First-principles data

Compound	Space group	Case	Theory	Remark	Result	lab value
Al2Rh2FeMnTi2	P-4m2, tetragonal	-	r²SCAN	-	energy above hull 28 meV/atom; cohesive energy 5.10 eV/atom; states at Fermi level 0.05 per eV per atom; unenhanced Sommerfeld coefficient 0.96 mJ/(mol K²); density 7.27 g/cm³	-
HoRuGa3	Pm-3m	-	r²SCAN	-	energy above hull 0.0 meV/atom; states at Fermi level 0.32 per eV per atom; unenhanced Sommerfeld coefficient 3.80 mJ/(mol K²); density 9.21 g/cm³	-
Co5FeMn2Hf4	C2/m, monoclinic	-	PBEsol+DMFT	-	electronic heat capacity coefficient γ 81.49 mJ/(mol K²)	-
PdCoIr2Si2	P3m1, trigonal	-	PBEsol+DMFT	-	electronic heat capacity coefficient γ 26.100 mJ/(mol K²)	-
antiperovskite TlY3C	-	-	PET-OMAD-S (machine-learned potential)	-	lowest optical phonon at the zone centre (negative if imaginary) 79.77 cm⁻¹; mean linear thermal expansion coefficient at 300 K 7.808 10⁻⁶/K; mean Grüneisen parameter at 300 K 1.102; heat capacity at constant pressure at 300 K 115.75 J/(mol K); entropy at 298.15 K 182.70 J/(mol K)	-
Co2YP2	I4/mmm, tetragonal	(100)-plane biaxial strain: -0.8%	PBEsol+DMFT	-	electronic heat capacity coefficient γ 28.195 mJ/(mol K²)	-
amorphous W67N33	-	-	r²SCAN	a learned potential made the glass	vibrational entropy at 300 K 3.33 k_B per atom; zero-point energy 51.1 meV/atom	-
Ca2SrBaTe4	P2/m, monoclinic	-	r²SCAN+rVV10	-	isochoric heat capacity (50 K) 100.8 J/(mol K); isochoric heat capacity (100 K) 162.4 J/(mol K); isochoric heat capacity (200 K) 188.8 J/(mol K); isochoric heat capacity (298 K) 194.4 J/(mol K); isochoric heat capacity (600 K) 198.4 J/(mol K); isochoric heat capacity (1000 K) 199.2 J/(mol K)	-
Ce3Na3GeS8	R-3m, rhombohedral	-	r²SCAN+rVV10	-	energy above hull 104 meV/atom; cohesive energy 4.67 eV/atom; states at Fermi level 1.00 per eV per atom; unenhanced Sommerfeld coefficient 35.6 mJ/(mol K²); density 3.73 g/cm³	-
Ir3Fe	I4/mmm, tetragonal	-	r²SCAN	-	energy above hull 16 meV/atom; cohesive energy 6.61 eV/atom; states at Fermi level 0.62 per eV per atom; unenhanced Sommerfeld coefficient 5.84 mJ/(mol K²); density 19.05 g/cm³; formation energy with spin-orbit coupling -0.101 eV/atom	Ir3Fe (chengdeite, Pm-3m): density 19.3 g/cm³ (X-ray density)
ZnTa4B	P4/mcc, tetragonal	-	r²SCAN, quasi-harmonic to first order, at constant pressure, with the electrons' part, if any	-	heat capacity at constant pressure at 300 K by r2SCAN 138.0 J/(mol K)	-
Ru2LuSi2	I4/mmm, tetragonal	-	r²SCAN	-	energy above hull 0.0 meV/atom; cohesive energy 6.18 eV/atom; states at Fermi level 0.43 per eV per atom; unenhanced Sommerfeld coefficient 5.10 mJ/(mol K²); density 8.93 g/cm³	-
CoZrHfAs	-	(100)-cut slab, with a thickness of about 10 Å, orientation given in the ordered crystal's own axes	PBEsol+DMFT	-	electronic heat capacity coefficient γ 9.792 mJ/(mol K²)	-
W57Cu43 glass	-	-	r²SCAN	a learned potential made the glass; the alloy has partly unmixed; some cells are partly ordered	vibrational entropy at 300 K 4.39 k_B per atom; zero-point energy 27.9 meV/atom	-
Sn3InAg	C2/m, monoclinic	-	r²SCAN	-	energy above hull 169 meV/atom; cohesive energy 2.87 eV/atom; states at Fermi level 0.42 per eV per atom; unenhanced Sommerfeld coefficient 4.95 mJ/(mol K²); density 7.33 g/cm³; formation energy with spin-orbit coupling 0.148 eV/atom	-
Sr2Cu3Ga	Fmmm	-	r²SCAN	-	energy above hull 67 meV/atom; cohesive energy 3.16 eV/atom; states at Fermi level 0.59 per eV per atom; unenhanced Sommerfeld coefficient 8.28 mJ/(mol K²); density 5.20 g/cm³	-